{"compound": "Sr2FeO4", "space_group": "I4/mmm", "method": "DFT-r2SCAN", "E_f [eV per atom]": -2.53}